First-principles data

HSE06 gives tetragonal InGa2AlP4 (space group P-4m2) (+1% (001) biaxial strain, out-of-plane dimension fixed) a calculated band-gap energy of 2.17 eV.

r2SCAN gives tetragonal Sc5Ga2Sn (space group I4/mcm) an electric field gradient Vzz at Ga of 4.88 ×10²¹ V/m², an asymmetry parameter of the electric field gradient at Ga of 0.68, a magnitude of the Ga quadrupole coupling constant of 20.2 MHz, a highest NQR transition frequency for Ga of 10.9 MHz, an electric field gradient Vzz at Sn of 1.93 ×10²¹ V/m² and an asymmetry parameter of the electric field gradient at Sn of 0.00.

r2SCAN predicts that orthorhombic CaAg2GeS4 (space group I222) has a V/N of 21.9 Å3/atom.

r²SCAN+D3(BJ) predicts that trigonal SnAs2O6F2 (space group P-3m1) (remark: without LO-TO splitting) has an ω_max(Γ) of 1032 cm⁻¹.

evGW@r²SCAN predicts that monoclinic YIn5Bi2O14 (space group C2/m) has a calculated band-gap energy of 1.65 eV.

r²SCAN+rVV10 gives triclinic Li2SrPaBr8 (space group P-1) a net magnetization of 0.08 μ_B/atom.

mBEEF gives tetragonal Au2Cu2O3 (space group I41/amd) (remark: doubtful) a near-Fermi-level density of states (DOS, window half-width ≈ 0.4 eV) of 0.174 states/eV per atom and a largest single-site spin moment (m_max) of 0.637 μ_B.

r2SCAN predicts that tetragonal SrAu5Si2Bi (space group P4/mmm) has an average interband ε₂ between 800 and 2500 nm of 19.

r²SCAN+rVV10 predicts that P63/mmc NbSe2(0001) deposited on P-6m2 NbN(10-10) has an ideal work of separation of 0.506 J m-2, a minimum distance across the interface d_min of 3.11 angstrom and a contact potential difference Φ(film) − Φ(substrate) of 0.147 eV.

HSE06 gives monoclinic Ni6Au3Zn2Cu (space group C2/m) (remark: doubtful: the cell isn't fully relaxed) a net magnetization of 0.44 μ_B/atom.

r2SCAN gives rhombohedral Sc4Ag2GaAl (space group R-3m) a mean Bader atomic volume of scandium of 12.2 Å³, a mean Bader atomic volume of silver of 26.9 Å³, a mean Bader atomic volume of gallium of 28.5 Å³ and a mean Bader atomic volume of aluminum of 26.1 Å³.

r2SCAN predicts that hexagonal MgRuP (space group P-62m) has a ΔHf of -0.65 eV per atom.

r²SCAN with spin–orbit coupling gives Cs2Ru(NO)Cl5·2H2O (space group P21/c) a band gap Eg including spin-orbit coupling (r2SCAN) of 2.25 eV.

r2SCAN predicts that tetragonal Mn2Pt9In (space group P4/mmm) has a Mn spin moment magnitude (with SOC) of 4.05 μ_B and a total spin magnetic moment with spin-orbit coupling of 9.00 μB per formula unit.

r2SCAN gives tetragonal La2CoNi3Sb4 (space group P-4m2) a worst-axis ρ0λ of 59.4 ×10⁻¹⁶ Ω m².

r2SCAN predicts that MgLiCuSiSTe3 (space group P1) has a V/N of 26.1 Å3/atom.

HSE06 gives a Bi dopant on a Ca site in orthorhombic Ca2SnO4 (dicalcium stannate) (space group Pbam) (substituted fraction x = 1/8) (remark: doubtful: it includes the strain energy of another functional's geometry) an energy of substitution of 6.96 eV.

B3LYP predicts that trigonal MgZnS2 (space group P3m1) has a calculated minimum vertical band gap of 3.937 eV.

LDA gives tetragonal K2MgSnSe4 (space group I-4) a ΔHf of -0.96 eV per atom.

HSE06 gives C40 VSi2 (space group P6222) (+2% biaxial strain in the (11-20) plane) a min. optical phonon freq. at Γ (imag. as negative) of 167.4 cm⁻¹.

HSE06 gives rhombohedral In7Te10 (space group R32) an optical dielectric constant of 8.05, a refractive index (RI) of 2.84, a birefringence magnitude of 0.104, a below-gap reflectance of 0.229 and an electronic polarizability αe of 103 Å³ per formula unit.

r²SCAN with HSE06's shift predicts that a-B13.9Si13.2Ge8.6O64.3 (remark: a learned potential made the glass) has a n at 633 nm of 1.512.

HSEsol predicts that palladium cobalt oxide delafossite has a ΔHf of -1.12 eV per atom.

r2SCAN gives LuCoC2 (space group Amm2) a smallest carbon–carbon separation d_min of 1.38 angstrom, a minimum cobalt–carbon bond distance d_min of 1.90 angstrom and a minimum lutetium–carbon bond distance d_min of 2.57 angstrom.